MnFeVTe3 (space group R3m) by r²SCAN => max. atomic moment 4.36 μB, magnetization 0.00 T, magnetic energy difference ΔE = E_other − EFM (lowest-energy other order) -111 meV per magnetic atom
BeV4N5 (space group R3m) by r²SCAN (remark: the magnetic order is undecided) => max. atomic moment 0.47 μB, magnetization 0.11 T, abs((N_↑ − N_↓)/(N_↑ + N_↓)) at EF 53 %, magnetic energy difference ΔE = E_other − EFM (lowest-energy other order) 0.0 meV per magnetic atom